DFT results

IrBrCl2 (C2/m) by r2SCAN+rVV10 → average Ir Bader charge 0.92 e, average Br Bader charge -0.19 e, average Cl Bader charge -0.36 e
SnV4O12 (C2, No. 5), electron carriers by HSE06 with spin–orbit coupling (remark: The electrons are so heavy that they may hop rather than move in bands, which the calculation assumes) → peak relaxation-time-normalized power factor at room temperature 8.8 ×10¹⁰ W/(m K² s), peak relaxation-time-normalized power factor at 600 K 9.5 ×10¹⁰ W/(m K² s), peak relaxation-time-normalized power factor at 900 K 10 ×10¹⁰ W/(m K² s)
Ba3WN3 (P6_3/m, No. 176) by r2SCAN+rVV10 → number of 5p electrons per barium atom in filled states 6.0, centre of gravity of the occupied Ba 5p states with respect to the Fermi energy -13.90 eV, number of 5d electrons per tungsten atom in filled states 4.0, centre of gravity of the occupied W 5d states with respect to the Fermi energy -3.84 eV, number of 2p electrons per nitrogen atom in filled states 4.3, centre of gravity of the occupied N 2p states with respect to the Fermi energy -3.59 eV
C24H18Cl4N2O8 (P-1) by r2SCAN with spin–orbit coupling → valence-band spin splitting 0.00 meV, spin-splitting coefficient αVB 0.00 eV Å, conduction band spin-splitting energy 0.00 meV, spin-splitting coefficient αCB 0.00 eV Å